## CaIrSi [P4/nmm, No. 129]
r2SCAN results
formation energy from the elements: -0.88 eV per atom

## Hf6CO2 [P-31m, No. 162]
LDA results
remark: doubtful: it includes the strain energy of another functional's geometry
formation energy from the elements: -1.54 eV per atom

## ScTiIrO6 [P-31c, No. 163]
r2SCAN results
formation energy from the elements: -2.43 eV per atom

## L12 LiAl3
revPBE results
formation energy from the elements: -0.09 eV per atom

## La4Tl3 [R-3, No. 148]
PBEsol results
formation energy from the elements: -0.40 eV per atom

## InZr2S4 [Cm, No. 8]
r2SCAN+rVV10 results
formation energy from the elements: -1.51 eV per atom

## K5AgO2Cl2 [Cmmm, No. 65]
r2SCAN+rVV10 results
formation energy from the elements: -1.57 eV per atom

## Yb8Tl3 [P-1, No. 2]
r2SCAN results
formation energy from the elements: -0.34 eV per atom

## ZrCoPdAl [F-43m]
r2SCAN results
formation energy from the elements: -0.65 eV per atom

## Sr2CaAl [P4mm, No. 99]
r2SCAN results
formation energy from the elements: -0.09 eV per atom

## V(OH)F [P212121, No. 19]
r2SCAN+U results
formation energy from the elements: -2.10 eV per atom

## CrFe2Pt [I-4m2, No. 119]
r2SCAN results
formation energy from the elements: -0.16 eV per atom

## SbAlF6 [R-3, No. 148]
vdW-DF3-opt1 results
formation energy from the elements: -3.04 eV per atom

## Zr3CoPd2Ge3 [Amm2, No. 38]
MACE-MPA-0 (machine-learned potential) results
formation energy from the elements: -0.81 eV per atom

## Ba4SiGe3O12 [P1, No. 1]
r2SCAN results
formation energy from the elements: -2.67 eV per atom

## rhombohedral BiI3
rev-vdW-DF2 results
formation energy from the elements: -0.45 eV per atom
experimental value: formation enthalpy -151 kJ/mol (298 K)